[r2SCAN+U] NiPtO3 (R3c, #161), temperature: 300 (remark: without scattering by spins): largest eigenvalue of κ_lat (r2SCAN+U, phonon BTE, T = 300 K) = 45.23 W m⁻¹ K⁻¹, average lattice thermal conductivity of the isotopically pure crystal at 300 K (BTE, r2SCAN+U) = 43.34 W m⁻¹ K⁻¹, a-axis lattice thermal conductivity κ_lat at 300 K (r2SCAN+U, phonon BTE) = 41.45 W m⁻¹ K⁻¹, lattice thermal conductivity along the b axis at 300 K (BTE, r2SCAN+U) = 41.45 W m⁻¹ K⁻¹, lattice thermal conductivity along the c axis at 300 K (BTE, r2SCAN+U) = 45.23 W m⁻¹ K⁻¹
[r2SCAN+U] ZrW3O8 (P3m1, #156), temperature: 300: largest eigenvalue of κ_lat (r2SCAN+U, phonon BTE, T = 300 K) = 15.25 W m⁻¹ K⁻¹, average lattice thermal conductivity of the isotopically pure crystal at 300 K (BTE, r2SCAN+U) = 13.33 W m⁻¹ K⁻¹, r2SCAN+U BTE 4ph share of heat-carrying phonon scattering at T = 300 K = 2.3 %, MFP above which phonons contribute half of κL at 300 K from the Boltzmann transport equation with r²SCAN+U = 80.1 nm, a-axis lattice thermal conductivity κ_lat at 300 K (r2SCAN+U, phonon BTE) = 15.25 W m⁻¹ K⁻¹, lattice thermal conductivity along the b axis at 300 K (BTE, r2SCAN+U) = 15.25 W m⁻¹ K⁻¹